First-principles data

We ran DFT (r2SCAN) on BaCaN4 in #5 and found that its volume of the conventional unit cell is 186.3 Å³ and its number of formula units Z is 2.
When LaZrTa3O11 in #20 is calculated with DFT (r2SCAN), the unit-cell volume is 863.4 Å³ and the number of formula units Z is 4.